Computed values

* Cs2TlLaBr6 in P21/c: r²SCAN+rVV10 volume of the conventional unit cell 818.6 Å³, number of formula units Z 2
* CsNaOsO4 in I-4: PET-OMat-S (machine-learned potential) unit cell volume (14 atoms) 343.8 Å³, volume per atom 24.56 Å³
* K2CaNI in P4/mmm: PBE unit cell volume 157.4 Å³, number of formula units Z 1
* BiPtRh2O6 in Cmmm: r²SCAN volume of the unit cell 239.2 Å³, number of atoms in the cell 20
* BaMgAl in P4/nmm: PET-OMAD-S (machine-learned potential) unit cell volume 187.2 Å³, number of formula units Z 2
* Fe2IrAu in C2/m: r²SCAN unit cell volume (Z = 2) 113.2 Å³
* RuCoSi4 in R-3m: MACE-MPA-0 (machine-learned potential) (remark: doubtful: it relaxed to a cell whose proportions differ from the given one's by over 8%) cell volume V (hexagonal axes, 18 atoms) 252.8 Å³
* FeSi-type MnSi: PET-OMat-S (machine-learned potential) cell volume (Z = 4) 92.44 Å³
* Ag5Sn in P-62m: PET-OMAD-S (machine-learned potential) cell volume (6 atoms) 105.2 Å³
* La2NiZn in Fm-3m: r²SCAN+rVV10 unit cell volume 382.2 Å³, number of formula units Z 4, volume per atom 23.89 Å³
* Ca2Hf3O8 in C2/m: r²SCAN0 unit cell volume 363.5 Å³, number of formula units Z 2, volume per atom 13.98 Å³
* TiGe in P63/mmc: PET-MAD-S 1.6 (machine-learned potential) volume of the unit cell 87.03 Å³, number of formula units Z 2, volume per atom 21.76 Å³
* Ta2Se in P4/nmm: LDA cell volume (Z = 2) 108.2 Å³
* Cs2PtAu2(CN)4 in C2/m: r²SCANh unit cell volume 623.0 Å³, number of formula units Z 2
* RbBrF2 in P63/mmc: PET-OMat-S (machine-learned potential) unit-cell volume (Z = 2) 229.8 Å³
* Zr2AuGa in Cmmm: MS-PBEl volume of the conventional unit cell 152.3 Å³, number of formula units Z 2
* ordered Zr0.25Ti0.75Si in Pm: PBE conventional cell volume 125.4 Å³, number of atoms in the cell 8, volume per atom 15.68 Å³
* PtNi7Si4 in Pmm2: PBEsol unit cell volume 135.0 Å³, number of atoms in the cell 12
* Mg3Zn3In4N8 in C2: r²SCAN conventional cell volume (36 atoms) 491.5 Å³
* CrCu2 in I4/mmm: PET-OMat-S (machine-learned potential) cell volume V 77.03 Å³, number of atoms in the cell 6, volume per atom 12.84 Å³
* CdZn2Te2Se in P3m1: PBE conventional cell volume 177.7 Å³, number of formula units Z 1
* Ni8In3AuZn4 in Immm: r²SCAN unit cell volume 424.9 Å³, number of formula units Z 2
* WMo3N4 in P-3m1: PBE conventional cell volume 80.67 Å³, number of formula units Z 1, volume per atom 10.08 Å³
* BaNiS3 in P63/mmc: r²SCAN unit cell volume (Z = 2) 217.0 Å³